DFT results

formula & space group & method & result \\
\hline
YSc3O6 & No. 206 & DFT-r2SCAN & unit cell volume (Z = 8) 1010 Å³; volume per atom 12.62 Å³ \\
Cd5I8 & No. 10 & r²SCAN+rVV10 & unit cell volume 487.5 Å³; number of formula units Z 1 \\
Ga2Al5As2Sb5 & No. 160 & Hartree-Fock & unit cell volume (hexagonal axes) 1193 Å³; number of atoms in the cell 42 \\
CaPtAsN & No. 129 & DFT-PBEsol & unit cell volume 133.8 Å³; number of formula units Z 2 \\